{"formula": "rhombohedral TlLuSe2", "sg": "R-3m", "xc": "r2SCAN+rVV10", "electron density of states mass [m_e]": 2.3, "effective density of conduction states at 300 K [per cm³]": 8.6e+19, "distance to the next conduction band [eV]": 0.25, "hole mass [m_e]": 0.27, "hole density of states mass [m_e]": 0.31, "effective density of valence states at 300 K [per cm³]": 4.4e+18}